Computed values

Task: estimate the DFT-r2SCAN result for Fe3Ni12Rh (space group P4/mmm).
Answer: local magnetic moment on Rh 0.84 Bohr magnetons